According to r²SCAN+rVV10, Sr2NiCu (P63/mmc, #194) has a unit cell volume (Z = 2) of 235.2 Å³ and a volume per atom of 29.40 Å³. According to r²SCAN, CsPbTlBr6 (P312, #149) has a unit cell volume (9 atoms) of 394.3 Å³ and a volume per atom of 43.81 Å³. At the MACE-MPA-0 (machine-learned potential) level, Nb3Mo2Co (Cmmm) shows a unit cell volume of 388.3 Å³ and a number of formula units Z of 4. According to Hartree-Fock, HfSe (I41md) has a cell volume of 166.1 Å³ and a number of atoms in the cell of 8. At the r²SCAN level, Nb2MoAu2 (I4/mmm, #139) shows a volume of the unit cell of 171.4 Å³, a number of formula units Z of 2 and a volume per atom of 17.14 Å³. At the r²SCAN level, Ag2AuGa2 (C2/c) shows a volume of the unit cell (20 atoms) of 351.6 Å³ and a volume per atom of 17.58 Å³. At the LDA level, TiZrC2 (P63mc) shows a cell volume V (8 atoms) of 109.8 Å³. According to rSCAN, RuSi2 (Fm-3m, #225) has a unit cell volume (Z = 4) of 179.0 Å³.